When BeSeO4 (space group I-4, #82) is calculated with r2SCAN+rVV10, quasi-harmonic to first order, at constant pressure, with the electrons' part, if any, the Cp(300 K) from r2SCAN is 95.4 J/(mol K).

When Na3N (space group Pnma, #62) is calculated with r2SCAN, quasi-harmonic to first order, at constant pressure, with the electrons' part, if any, the Cp(300 K) from r2SCAN is 96.0 J/(mol K).